Calculated properties

[Meep, on r²SCAN] VPtAl (P6_3/mmc): wire-grid extinction ratio at 365 nm = 26.7 dB, wire-grid transmittance at 365 nm = 65 %
[Meep, on r²SCAN] ScPdSn (P-62m): wire-grid extinction ratio at 365 nm = 31.6 dB, wire-grid transmittance at 365 nm = 66 %